According to r2SCAN+U+rVV10, Mn3PdO8 (R-3m) (at 600 K) has a v_median of heat carriers along the axis of largest κ of 3.7 km s⁻¹ and a median relaxation time of heat-carrying phonons along the highest-κ direction of 8.8 ps.

At the r²SCAN level, Ti6Co2N (P21/c) shows a (ρλ)_max (worst transport axis) of 35.0 ×10⁻¹⁶ Ω m².

According to r²SCAN, MgRh4Zn2Sn (R-3m) has a Rh 4d electron count per atom (filled states) of 8.7, an occupied Rh 4d band centre relative to EF of -2.18 eV, a Zn 3d electron count per atom (filled states) of 10, an occupied Zn 3d band centre relative to EF of -6.91 eV, a Sn 5s electron count per atom (filled states) of 1.3 and an occupied Sn 5s band centre relative to EF of -8.46 eV.

According to r²SCAN, TiMnFe4 (F-43m) has a formation enthalpy of -0.12 eV/atom.

According to r²SCAN, Hf4MnCu (P4/mmm) has a μ0M of 0.36 T and an electron spin polarisation at εF of -37 %.

At the GGA-PBEsol level, the (100) surface of MgZnO2 (Pmma) (19.1 Å film) shows a surface energy σ of 0.88 J m⁻².

According to r2SCAN+U+rVV10, PuVCl5 (P21/m) has an electron effective mass parallel to the layers of 20 m_0, an n-type DOS effective mass of 17 m_0, an effective DOS Nc (T = 300 K) of 1.8e+21 cm⁻³, an energy separation to the next conduction band of the same spin of 0.00 eV, a hole effective mass of 9.2 m_0 and an intralayer hole effective mass of 6.2 m_0.

At the r2SCAN with spin–orbit coupling level, p-type conduction in K4Ru(NO2)6 (R-3) (remark: The holes are so heavy that they may hop rather than move in bands, which the calculation assumes) shows a S at carrier concentration 1e+18 cm⁻³ and T = 900 K of 881 μV/K, a S at carrier concentration 1e+19 cm⁻³ and T = 900 K of 683 μV/K, a S at carrier concentration 1e+20 cm⁻³ and T = 900 K of 485 μV/K and a S at carrier concentration 1e+21 cm⁻³ and T = 900 K of 297 μV/K.

According to r²SCAN, K2NiF4-type Ca2GeO4 has an effective hole mass parallel to the ab plane of 2.3 m_0 and a hole mass parallel to the c-axis of 0.80 m_0.

According to r²SCAN, DyPdGa2 (Cmcm) has a density ρ of 9.32 g cm⁻³, an E_hull (compound itself excluded from the hull) of -26 meV/atom and a total density of states (TDOS) at EF of 0.38 per eV per atom.

According to GGA-PBEsol, Sn2Zn2Se3Te (Cm) (remark: doubtful: the gap is so narrow that the bands may be inverted) has a CBM effective mass of 0.21 m_0.

At the r²SCAN level, Y8SiSe3S3 (R-3m) (remark: metallic, and in good metals electrons carry most of the heat) shows a bulk-to-shear modulus ratio of 1.62, a longitudinal sound velocity of 5.35 km s⁻¹, a transverse elastic wave velocity vt of 3.11 km s⁻¹, a Debye sound velocity vD of 3.45 km s⁻¹, a Debye temperature of 356 K and a κL,min of 0.77 W m-1 K-1.

According to GGA-PBEsol, a neutral S vacancy (site 3 of 3) in Pb7S5Se2 (R-3m) (42-atom cell, from the pure elements) has a ΔEf of 2.14 eV.

According to r²SCAN, MgAlCrS4 (Imma) has an n-type DOS effective mass of 1.3 m_0, an effective DOS Nc (T = 300 K) of 3.9e+19 cm⁻³, an energy separation to the next conduction band of the same spin of 0.00 eV, a hole effective mass of 1.4 m_0, a density-of-states mass md* for holes of 4.7 m_0 and an effective density of states for holes at room temperature of 2.6e+20 cm⁻³.

According to HSE, S on N's site next to interstitial H in BN (F-43m) has an association energy (S_N^+ + H_i^- -> (S_N-H_i)^0, positive = bound) of 1.60 eV.

According to r²SCAN, BaLaPd2Ga2 (P-3m1) has an ε2 at 0.5 eV excluding the intraband (Drude) term of 68, an ε2 at 0.75 eV excluding the intraband (Drude) term of 58, an ε2 at 1 eV excluding the intraband (Drude) term of 33, an ε2 at 1.25 eV excluding the intraband (Drude) term of 19, an ε2 at 1.5 eV excluding the intraband (Drude) term of 14 and an ε2 at 2 eV excluding the intraband (Drude) term of 8.0.

At the r²SCAN level, Zr5Ti7O24 (Pc) shows an average Zr Bader charge of 2.71 e, an average Ti Bader charge of 2.36 e and an average O Bader charge of -1.25 e.

According to DD-RSH-CAM, KGaSe2 (I-42d) has a computed band gap Eg of 3.37 eV.

According to Eliashberg theory (on r2SCAN's linear response, with PBEsol's spin-orbit correction), Ag4Au3 (Immm) has an electronic heat capacity coefficient calculated with r2SCAN, after any correction for spin-orbit interaction of 5.18 mJ/(mol K²), a superconducting transition temperature from anisotropic Eliashberg theory in r2SCAN, including any correction for spin-orbit coupling of 0.0 K, a total EPC strength of 0.18, an isotropic Eliashberg Tc (r2SCAN, SOC-corrected where applicable) of 0.0 K, a product λ⟨ω²⟩ of EPC constant and mean square phonon frequency in r2SCAN, with any SOC correction of 24 meV² and an ωln of 9.9 meV.

According to r2SCAN+rVV10, a-Sb0.42Se0.58 (remark: a learned potential made the glass; this method failed its lab check; its conductivities tend to be low) has a thermal conductivity at room temperature from Allen-Feldman theory of 0.180 W m-1 K-1 and a 300 K thermal diffusivity of 0.138 mm²/s.

At the r2SCAN+U level, Li2NiSn(PO4)2 (P21/m) shows a ΔE_hull of 86 meV/atom, a density ρ of 3.80 g cm⁻³ and a formation energy with SOC of -2.195 eV/atom.

At the r²SCAN level, CsPuBS4 (P-1) shows a CBM effective mass of 36.00 m_0.

According to r²SCAN, Li2BeO2 (I-42d) has a density ρ of 2.36 g cm⁻³, an E_hull (compound itself excluded from the hull) of -9 meV/atom and an E_coh of 4.92 eV/atom.

According to r2SCAN+rVV10, Sr4SbP2 (I-42d) has a N(EF) of 0.85 per eV per atom.

According to r²SCAN, Ru4GeSi3 (P4/mmm) has a D(E) averaged from about 0.4 eV below to about 0.4 eV above EF of 0.141 states/eV per atom.

At the HSE level, YAgS2 (P2/m) shows a computed direct band gap of 2.99 eV and a bandgap calculated with spin–orbit coupling (SOC) of 2.98 eV.

At the r²SCAN level, MgCdSTe (P3m1) shows a computed lowest direct bandgap of 1.151 eV.

According to r²SCAN, Au4GaAl (P4/mmm) has an avg. Bader vol. (Au) of 20.3 Å³, an avg. Bader vol. (Ga) of 12.6 Å³ and an avg. Bader vol. (Al) of 7.0 Å³.

At the r²SCAN level, Li4TiTcO6 (C2) shows a me*[010] of 2.2 m_0 and a me*[100] of 3.2 m_0.

At the r2SCAN with HSE06 band edges level, S on P's site in Li4SrP2 (R-3m) (in the growth that favours it most) shows a midgap formation energy of -0.12 eV.

At the r²SCAN level, Y2Rh5SnB2 (P4/mbm) shows a minimum rhodium–boron bond distance d_min of 2.25 Å, a minimum yttrium–boron bond distance d_min of 2.74 Å and a minimum rhodium–tin bond distance d_min of 2.78 Å.

According to r²SCAN, amorphous Fe76Co14B10 (remark: a learned potential made the glass; some cells are partly ordered) has a vibrational specific heat (harmonic, T = 500 K) of 0.460 J/g·K and a vibrational specific heat (harmonic, T = 600 K) of 0.466 J/g·K.